Simulation summary

Calculations on C10H3Cl6NO (#4) with r2SCAN with spin–orbit coupling yield a valence-band spin splitting of 0.00 meV and a magnitude of the conduction-band spin splitting of 0.00 meV.
Calculations on a vanadium-on-molybdenum substitution in MoCuAl4 (#123) (1 in every 4 substituted) with PBEsol (remark: doubtful) yield a net spin magnetisation per cell of 0.310 μB.
With GLLB-SC, we obtain for GaAl5P6 (P-4m2) a calculated energy gap of 2.7 eV.
Calculations on Lu4NiGa12 (Im-3m) with r²SCAN yield an electron occupation of the 4s subshell per gallium atom of 1.0, an occupied Ga 4s band centre relative to EF of -6.67 eV, an electron occupation of the 4p subshell per gallium atom of 2.0 and an occupied Ga 4p band centre relative to EF of -3.84 eV.
With r²SCAN, we obtain for BaCu2Al3 (Cmcm) a shear modulus μ of 54.1 GPa, a Young modulus of 131 GPa, a transverse contraction ratio of 0.21, a calculated density of 5.02 g cm⁻³, a bulk modulus of 74.6 GPa and a Ranganathan–Ostoja-Starzewski anisotropy index of 0.16.
With LDA, we obtain for Al2SeS (Cm) (remark: doubtful: it includes the strain energy of another functional's geometry) a formation energy from the elements of -0.8 eV atom⁻¹.
With HSE06, we obtain for BaZnBiH (#156) a formation energy from the elements of -0.7 eV atom⁻¹.
With r2SCAN+rVV10, we obtain for C15H12Cl4N4S4 (#15) an E_above_hull of 326 meV atom⁻¹, an E_coh per atom of 4.64 eV atom⁻¹ and a calculated density of 1.74 g cm⁻³.
Calculations on non-crystalline (Nb2O5)0.117(HfO2)0.134(TeO2)0.749 with r²SCAN (remark: a learned potential made the glass) yield an ε(0) of 21.309.
Calculations on electrons in the conduction band of Ba2GaHP4O14 (#2) with HSE06 with spin–orbit coupling yield a thermopower S with 1e+18 carriers/cm³ at 300 K of -402 uV/K, a thermopower S with 1e+19 carriers/cm³ at 300 K of -212 uV/K and a thermopower S with 1e+20 carriers/cm³ at 300 K of -68 uV/K.
With r²SCAN, we obtain for YbZrAs2 (#166) a mean Yb Bader volume of 15.6 Å^3, a mean Zr Bader volume of 14.5 Å^3 and a mean As Bader volume of 29.1 Å^3.
With r²SCAN, we obtain for Rb2Na(CO3)2 (#166) a magnetic moment of 0.1 μB/atom.
Calculations on Ge on As's site in LiAsSe2 (Cc) (in the growth that favours it most) with r2SCAN with HSE06 band edges yield a formation energy with the Fermi level at midgap of 0.85 eV.
With HSE06, we obtain for the (110) facet of MgCdZn2Se4 (#121) (terminated by MgCdSe2 over Zn2Se2, from the bulk band edges) a surface ionisation energy of 6.3 eV.
With r2SCAN+U, we obtain for CaTi3(BO3)4 (#5) a mean Ca Bader volume of 12.1 Å^3, a mean Ti Bader volume of 7.8 Å^3, a mean B Bader volume of 1.5 Å^3 and a mean O Bader volume of 13.7 Å^3.
With r²SCAN, we obtain for Sc3NbN4 (#13) a V/N of 11 A^3/atom.
With r²SCAN, we obtain for MgCdS2 (#141) a V/N of 19 A^3/atom.
With r²SCAN, we obtain for ilmenite-type ZnGeO3 (R-3) (+3% biaxial strain in the (11-20) plane) (remark: doubtful: a label or description may not fit the structure that was computed) a total (electronic + ionic) dielectric constant of 16.
Calculations on Eu5Sn3H (I4/mcm) with r²SCAN yield a mean Bader effective charge QB of Eu of 1.24 e, a mean Bader effective charge QB of Sn of -1.80 e and a mean Bader effective charge QB of H of -0.78 e.
With r²SCAN, we obtain for NbNiRuIr (#47) a stiffness matrix element C11 of 409 GPa, a stiffness matrix element C12 of 224 GPa, a stiffness matrix element C13 of 229 GPa, a stiffness matrix element C22 of 432 GPa, a stiffness matrix element C23 of 179 GPa and a stiffness matrix element C33 of 451 GPa.
Calculations on Na2TlCrBr6 (#146) with r2SCAN+U+rVV10 yield an E_above_hull of 63 meV atom⁻¹, a calculated density of 4.39 g cm⁻³ and an E_form (SOC) of -1.233 eV atom⁻¹.
Calculations on BiMnAlO5 (#55) with r2SCAN+U yield a Pugh's ductility index (B/G) of 2.03, a compressional wave velocity of 6.67 km/s, a transverse wave speed cT of 3.64 km/s, an average speed of sound of 4.06 km/s, a θ_Debye of 542 K and a minimum lattice thermal conductivity of 1.6 W/(m K).
Calculations on NiSiO3 (C2/c) with r2SCAN+U yield an E_above_hull of 22 meV atom⁻¹ and a calculated density of 4.17 g cm⁻³.
Calculations on Y3IrCu2Al3 (P-62m) with r²SCAN (remark: metallic, and in good metals electrons carry most of the heat) yield a Wiedemann–Franz electronic thermal conductivity at 300 K of 7.7 W/(m K), a Pugh's ductility index (B/G) of 2.70, a compressional wave velocity of 4.68 km/s, a transverse wave speed cT of 2.33 km/s, an average speed of sound of 2.62 km/s, a θ_Debye of 290 K and a minimum lattice thermal conductivity of 0.72 W/(m K).
Calculations on Ag7Au3Al (#156) with r²SCAN yield a density of states at the Fermi level of 0.31 per eV per atom.
Calculations on Mn2As3P5 (P1) with r²SCAN yield a lowest ω_opt(Γ) (< 0 if imaginary) of 132.6 cm⁻¹.
Calculations on ZrRh5Zn2 (#139) with r²SCAN yield a mean Bader effective charge QB of Zr of 1.77 e, a mean Bader effective charge QB of Rh of -0.52 e and a mean Bader effective charge QB of Zn of 0.41 e.
Calculations on Pb4O2SBr2 (#12) with r2SCAN+rVV10 yield an E_above_hull of 5 meV atom⁻¹, an E_coh per atom of 3.81 eV atom⁻¹, a calculated density of 7.70 g cm⁻³ and an E_form (SOC) of -1.008 eV atom⁻¹.
Calculations on BaSi(AsO4)2 (#12) with r²SCAN yield a shear modulus μ of 52.9 GPa, a Young modulus of 129 GPa, a transverse contraction ratio of 0.22, a calculated density of 4.58 g cm⁻³, a bulk modulus of 65.9 GPa and a Ranganathan–Ostoja-Starzewski anisotropy index of 0.85.
With r2SCAN with HSE06 band edges, we obtain for a H_i center in AgCuGeSe3 (#9) (under the most favorable growth conditions for the defect) (remark: further charges may be stable) a defect formation energy ΔHD,q (q = +1, EF = EV) of 0.92 eV and a defect formation energy ΔHD,q (q = -1, EF = EV) of 2.40 eV.
With r²SCAN, we obtain for K3Ta2BiO9 (P-3m1) a lowest ω_opt(Γ) (< 0 if imaginary) of 135.4 cm⁻¹, an orientationally averaged electronic relative permittivity εr,∞ of 4.955, a directionally averaged long-wavelength refractive index of 2.226 and a Δn (ne − no) of -0.007.
With r2SCAN+SOC, we obtain for the (110) surface of half-Heusler HfRhAs (F-43m) (8.5 Å film) a γ_surf of 1.8 J m⁻².